Simulation summary

According to r²SCAN+rVV10, a-HfO$_2$-MgO-La$_2$O$_3$ (molar ratio 77.9:19.5:2.6) (remark: a learned potential made the glass) has a Cahill-Pohl minimum thermal conductivity at 300 K of 0.92 W/(m K), a Cahill-Pohl minimum thermal conductivity at high temperature of 1.0 W/(m K), a longitudinal speed of sound of 4.74 km/s and a transverse speed of sound of 2.51 km/s.
At the DFT (r2SCAN) level, C$_3$P$_3$Ta$_2$V$_4$ in C2/c shows a permittivity at 633 nm (ε1) of 2.5 and a permittivity at 633 nm (ε2) of 21.
At the PBEsol + spin-orbit coupling level, CuIr$_3$ in R-3m shows a plasma energy of 6.8 eV, a root mean square Fermi speed of 0.56 ×10⁶ m/s, a coupling weighted logarithmic mean phonon energy of 18 meV, a coupling weighted root mean square phonon energy of 19 meV, a lambda times mean square phonon energy of 110 meV² and a phonon energy below which half of lambda lies of 18 meV.
At the r²SCAN+rVV10 level, 2H-Te$_2$W (at T = 600 K) shows a lattice thermal conductivity (a) of 13 W/(m K), a lattice thermal conductivity (b) of 13 W/(m K) and a lattice thermal conductivity (c) of 1.1 W/(m K).
At the DFT (r2SCAN) level, CaO$_{11}$Ti$_5$ in Pnma shows an energy above hull of 1 meV/atom, a cohesive energy of 6.70 eV/atom and a density of 3.75 g/cm³.
At the hybrid DFT (HSE06) level, BiHSrZn in P3m1 shows a calculated band gap of 1.11 eV.
According to DFT (r2SCAN), B$_3$H$_3$O$_7$Zn in P2$_1$/c has an elastic constant (C11) of 138 GPa, an elastic constant (C12) of 53.1 GPa, an elastic constant (C13) of 51.6 GPa, an elastic constant (C22) of 94.7 GPa, an elastic constant (C23) of 40.6 GPa and an elastic constant (C33) of 109 GPa.
According to hybrid DFT (HSE06), HfO$_8$Sr$_6$ (210) in Fm-3m (terminated by O over 2 Sr (out of Sr$_4$O$_2$) and O, from the bulk band edges) has a surface ionization energy of 4.76 eV.
At the DFT (r2SCAN) level, Mn$_3$Nd$_2$S$_{12}$Sb$_4$ (-131) in P-1 (terminated by S over NdSb) shows a surface energy of 0.33 J/m².
According to DFT (r2SCAN), CrFeSi (110) in F-43m (slab thickness = 16.8 Å) has a work function of 4.67 eV.
According to DFT (r2SCAN), Ag6Zn6Bi in Immm has an electrons per atom (filled shells, Ag 4d) of 9.9, a band centre from the Fermi level (filled shells, Ag 4d) of -5.13 eV, an electrons per atom (filled shells, Zn 3d) of 10, a band centre from the Fermi level (filled shells, Zn 3d) of -7.81 eV, an electrons per atom (filled shells, Bi 6s) of 2.0 and a band centre from the Fermi level (filled shells, Bi 6s) of -11.08 eV.
According to DFT (r2SCAN), Ag$_4$Ca$_3$Zn$_2$ in C2/m has a shear modulus of 17.8 GPa, a Young's modulus of 47.9 GPa, a Poisson ratio of 0.34, a density of 5.55 g/cm³, a hydrostatic bulk modulus of 47.9 GPa and a universal anisotropy index of 0.31.
According to r²SCAN+rVV10, AgInSe$_4$Si (110) in I-4 (terminated by a half layer of Se over Se and AgSi, from the bulk band edges) has a surface ionization energy of 6.67 eV.
At the r²SCAN with HSE06 band edges level, Si on V's site in scheelite-type ScVO4 in I41/a shows an emission width at 300 K (electron capture at charge 0) of 0.65 eV.
At the DFT (r2SCAN) level, Ni$_2$PtRh in I-4m2 shows a field gradient Vzz (Rh) of -1.62 ×10²¹ V/m² and a field gradient's asymmetry (Rh) of 0.00.
At the MACE-MPA-0 (machine-learned potential) level, rutile SnO2 in P42/mnm (+3% biaxial strain in the (100) plane) shows an energy relative to the unstrained cell of 17.09 meV/atom and a mean in-plane stress, positive in tension of 7.199 GPa.